We ran GGA-PBE on TiV2Co3Sb3 (Imm2) and found that its magnetization M is 0.22 μB/atom.